Computed values

Li2ScTl [P4/nmm] / DFT (r2SCAN) / volume of the conventional unit cell 161.7 Å³ / number of formula units Z 2